With Boltzmann equation in r²SCAN, we obtain for Ca2MnTiO6 (P21/c) (remark: without scattering by spins) a ratio of κ_L in the most conductive direction to that in the least conductive at 300 K (Boltzmann transport, r²SCAN) of 1.11, a smallest principal value of the lattice thermal conductivity tensor at 300 K from the Boltzmann transport equation with r²SCAN of 6.61 W/m-K and an average lattice thermal conductivity at 300 K (r2SCAN) of 6.87 W/m-K.
With Boltzmann equation in r²SCAN+rVV10, we obtain for AgCuSe2 (C2/m) (remark: without scattering by electrons; metallic, and in good metals electrons carry most of the heat; the lattice part leaves out scattering by electrons, so may be too high) a ratio of κ_L in the most conductive direction to that in the least conductive at 300 K (Boltzmann transport, r²SCAN) of 2.79, a smallest principal value of the lattice thermal conductivity tensor at 300 K from the Boltzmann transport equation with r²SCAN of 0.86 W/m-K and an average κ_lat (r2SCAN+vdW, 300 K) of 1.59 W/m-K.